{"formula": "Sr3OS2", "sg": "C2/c", "xc": "r²SCAN", "unit cell volume (Z = 4) [Å³]": 584.6, "volume per atom [Å³]": 24.36}
{"formula": "FrTl2NbS4", "sg": "I-42m", "xc": "mBEEF", "unit cell volume (Z = 2) [Å³]": 547.6, "volume per atom [Å³]": 34.23}
{"formula": "SrYCd4", "sg": "I-4m2", "xc": "GGA-PBEsol", "unit cell volume (Z = 2) [Å³]": 327.3, "volume per atom [Å³]": 27.27}
{"formula": "Pb3Si5C4", "sg": "P3m1", "xc": "SevenNet-l3i5 (machine-learned potential)", "unit cell volume (Z = 1) [Å³]": 217.8}
{"formula": "Ca2SnSiO4I2", "sg": "P-1", "xc": "r2SCAN+rVV10", "unit cell volume [Å³]": 406.8, "number of formula units Z": 2}
{"formula": "Li5Sn2", "sg": "R-3m", "xc": "GGA-PBE", "unit cell volume (hexagonal axes, Z = 3) [Å³]": 381.1, "volume per atom [Å³]": 18.15}
{"formula": "Dy5Pd2Tl", "sg": "I4/mcm", "xc": "r²SCAN", "unit cell volume (32 atoms) [Å³]": 816.6, "volume per atom [Å³]": 25.52}
{"formula": "Y2As", "sg": "Pnma", "xc": "r2SCAN+rVV10", "unit cell volume (Z = 4) [Å³]": 310.1, "volume per atom [Å³]": 25.84}
{"formula": "WSiC2", "sg": "P6_3mc", "xc": "MACE-MPA-0 (machine-learned potential)", "unit cell volume (8 atoms) [Å³]": 93.28}
{"formula": "NbTaB2", "sg": "Pmc2_1", "xc": "PET-OMat-S (machine-learned potential)", "unit cell volume [Å³]": 91.73, "number of atoms in the cell": 8}
{"formula": "cubic SrTiO3", "sg": "Pm-3m", "xc": "r²SCAN", "unit cell volume (Z = 1) [Å³]": 59.60}
{"formula": "HfZrS3Se", "sg": "Cm", "xc": "r2SCAN+D3(BJ)", "unit cell volume (12 atoms) [Å³]": 279.8}
{"formula": "Ca3Ag2", "sg": "P4/mbm", "xc": "r²SCAN", "unit cell volume (Z = 2) [Å³]": 288.0, "volume per atom [Å³]": 28.80}
{"formula": "Pb2ScSbO6", "sg": "R3", "xc": "r²SCAN", "unit cell volume (hexagonal axes, Z = 3) [Å³]": 403.5, "volume per atom [Å³]": 13.45}
{"formula": "Ga4Sb3P", "sg": "P-43m", "xc": "GGA-PBE", "unit cell volume [Å³]": 220.0, "number of atoms in the cell": 8}
{"formula": "LaBi3Te6", "sg": "R3m", "xc": "r2SCAN+rVV10", "unit cell volume (hexagonal axes) [Å³]": 1078, "number of formula units Z": 3, "volume per atom [Å³]": 35.95}
{"formula": "half-Heusler TiPtGe", "sg": "F-43m", "xc": "GGA-PBEsol", "unit cell volume [Å³]": 207.4, "number of atoms in the cell": 12}
{"formula": "RbMoF4", "sg": "C2", "xc": "r²SCAN", "unit cell volume (24 atoms) [Å³]": 517.9, "volume per atom [Å³]": 21.58}
{"formula": "Sc2CoPb", "sg": "P4/mmm", "xc": "MACE-MPA-0 (machine-learned potential)", "unit cell volume [Å³]": 79.13, "number of atoms in the cell": 4}
{"formula": "C15 UAl2", "xc": "r²SCAN", "unit cell volume [Å³]": 472.8, "number of formula units Z": 8}
{"formula": "Ba2GaAl", "sg": "R3m", "xc": "GGA-PBEsol", "unit cell volume (hexagonal axes) [Å³]": 460.3, "number of formula units Z": 3}
{"formula": "RbAuTeSe2", "sg": "C2/c", "xc": "PET-OMat-S (machine-learned potential)", "unit cell volume [Å³]": 675.4, "number of atoms in the cell": 20}
{"formula": "La4RuCu", "sg": "Cmmm", "xc": "PET-OMat-S (machine-learned potential)", "unit cell volume (Z = 2) [Å³]": 404.4}
{"formula": "Dion–Jacobson layered perovskite RbSr2Ta3O10", "xc": "r²SCAN", "unit cell volume [Å³]": 235.8, "number of atoms in the cell": 16, "volume per atom [Å³]": 14.74}